formula & space group & system & functional & remark & result \\
\hline
AsGe2Zr5 & I4/mcm & - & DFT-r2SCAN & - & V/N 19.6 A^3/atom \\
alpha-MgO4S & - & - & r2SCAN+SOC & - & r²SCAN bandgap including SOC 6.59 eV \\
PdSb2Ti6 & P-62m & - & DFT-r2SCAN & - & DOS at EF with SOC 0.78 per eV per atom \\
RbMgNiCl6 & C2 & - & r2SCAN+U+rVV10 & - & conduction-band effective mass along b 2.1 m₀ \\
CrP4Sn3 & P3 & - & r2SCAN+rVV10 & the magnetic order is undecided & maximum on-site magnetic moment 2.77 μ_B; Js 0.00 T; Fermi-level spin polarization magnitude 0.00 %; energy by which FM order is favored over the best competing order -3 meV per magnetic atom \\
MgS3Zn2 & Cmc21 & at 600 K & DFT-r2SCAN & - & a-axis κph within one 100 nm crystallite 3.2 W/(m K); lattice thermal conductivity along the b axis within a single 100 nm grain 3.5 W/(m K); κL along c in a single 100 nm grain 4.0 W/(m K) \\
Mg8In3 & P-1 & - & DFT-r2SCAN & - & shortest Mg–In distance 2.89 Å \\
BiGaO6Te & P-31c & - & DFT-r2SCAN & - & electron Fröhlich coupling constant 1.98; polaron binding energy for electrons 113 meV; polaron effective mass m*p (electron) 0.70 m₀; Frohlich coupling strength for holes 2.30; hole-polaron binding energy Eb 132 meV; hole polaron effective mass 1.0 m₀ \\
rhombohedral perovskite HgO3Ti & R3c & - & MPB, on r2SCAN+rVV10 with the gap of HSE06 & - & smallest distance between the centers of two waveguides for 633 nm light 652 nm \\
HgMnTe2 & R3m & - & r2SCAN+rVV10 & - & Te 5p orbital occupancy per atom 4.5; occupied Te 5p band center relative to the Fermi level -3.05 eV \\
AlxGa1−xAs (x = 0.625)/Ge heterostructure grown on Ge(110) & - & - & HSE06+SOC & this method failed a lab check: barrier for electrons & barrier height for electrons going from Al0.625Ga0.375As to Ge -0.239 eV \\
GeO5PbZr & C2/c & - & DFT-r2SCAN & - & avg. Bader vol. (Pb) 21.6 Å3; avg. Bader vol. (Zr) 10.1 Å3; avg. Bader vol. (Ge) 8.0 Å3; avg. Bader vol. (O) 15.1 Å3 \\
Ba7Co4O24Sb4Sr & Amm2 & - & r2SCAN+U & - & mass of O2 liberated in step 1 per unit mass of starting material 0.2 % \\
Al3Ni2Ta & Cmmm & on the lattice of Ti2TaAl3 & DFT-PBEsol & - & density of states N(E) averaged over approximately EF ± 0.2 eV 0.622 states/eV per atom \\
Pt2W & Immm & - & DFT-HSE06 & - & lowest zone-center optical phonon frequency (negative if imaginary) 114.1 cm⁻¹ \\
Br5CaLiRb2 & Cmc21 & - & r2SCAN+rVV10 & - & zz component of the Li electric-field-gradient tensor in its principal axis system 0.12 ×10²¹ V/m²; η of the EFG at Li 0.47; magnitude of e²qQ/h at the Li site 0.116 MHz; maximum lithium nuclear quadrupole resonance (NQR) frequency 0.060 MHz; zz component of the Ca electric-field-gradient tensor in its principal axis system -1.51 ×10²¹ V/m²; η of the EFG at Ca 0.91 \\
C22H18B2 & P21/c & at 2 GPa & vdW-DF2 & doubtful & reciprocal of the direction-averaged inverse hole effective mass 2.676 m₀ \\
1T-GeI2 & - & - & r2SCAN+rVV10 & - & effective mass of electrons 0.35 m₀ \\
Bi2F8Sr & C2/m & mobile electrons & HSE06+SOC & - & Seebeck coefficient at 600 K and a carrier concentration of 1e+18 cm⁻³ -784 μV/K; Seebeck coefficient at 600 K and a carrier concentration of 1e+19 cm⁻³ -586 μV/K; Seebeck coefficient at 600 K and a carrier concentration of 1e+20 cm⁻³ -387 μV/K; Seebeck coefficient at 600 K and a carrier concentration of 1e+21 cm⁻³ -188 μV/K \\
Ir2O6Pd & P321 & - & r2SCAN shifted to the HSE06 gap & - & calculated optical absorption onset relative to Eg 0.08 eV; lowest photon energy with direct absorption coefficient α_dir ≥ 10 μm⁻¹ 1.19 eV; α_dir(589 nm) 50 per μm; photovoltaic efficiency limit of a 0.5 μm film from direct optical transitions 30.2 % \\
Ba2SrS3 & Immm & - & HSEsol+SOC & doubtful & effective mass of electrons 0.42 m₀ \\
Mg6RhAg2 & P-3m1 & - & DFT-r2SCAN & - & lightness in the CIE L*a*b* color space 88; a* (CIELAB colour) 0.00; b* coordinate in CIELAB colour space -1; chroma in the CIE L*a*b* colour space 1 \\
Au3SnP7 & P21/m & interstitial H, in the growth that favours it most & r2SCAN with HSE06 band edges & - & formation energy with the Fermi level at midgap 1.54 eV \\
AlFeNiZr & F-43m & - & DFT-r2SCAN & - & calculated band-gap energy 0.00 eV \\
Al4P6S18 & C2 & arsenic-on-sulfur substitution, site 4c at 0.08 0.18 0.23, in the growth that favours it most & r2SCAN+rVV10 with HSE06 band edges & - & E_f(q = +1, EF = E_VBM) 0.53 eV; E_f(q = 0, EF = E_VBM) 1.64 eV; E_f(q = -1, EF = E_VBM) 2.92 eV \\
HfNZr3 & Pmn21 & - & DFT-r2SCAN & metallic, and in good metals electrons carry most of the heat & bulk-to-shear modulus ratio 1.96; longitudinal wave velocity 5.12 km/s; shear-wave speed cs 2.82 km/s; mean sound speed 3.14 km/s; Debye temperature (ΘD) 350 K; κph,min 0.84 W/(m K) \\
Sn4GeS10 & R-3m & - & r2SCAN+rVV10 & - & V/N 29.3 A^3/atom \\
ilmenite-type O3SnTi & R-3 & - & r2SCAN, without spin-orbit coupling, averaged at 300 K & - & average effective mass of holes 0.52 m₀ \\
Cl6Mg2Pb & P-31m & - & r2SCAN shifted to the HSE06 gap+SOC & - & refractive index extrapolated to infinite wavelength 1.87; high-frequency relative permittivity 3.50; real refractive index (589 nm) 1.92; static electronic birefringence 0.006; Δn(589 nm) 0.008; Abbe number 23 \\
BiSb2Te4 & R-3m & sheet, 1 layer & DFT (LDA) & doubtful: differences from other cells or methods may come from unequal k-meshes, smearings or other settings & cleaving energy 0.41 J/m^2 \\
LuMo6Se8 & R-3 & - & DFT-r2SCAN & - & reflectance dip wavelength 400 nm; dip reflectivity R_dip 41 % \\
FrRb2Br3 & P-3m1 & - & DFT-HSE06 & - & calculated band-gap energy 5.28 eV \\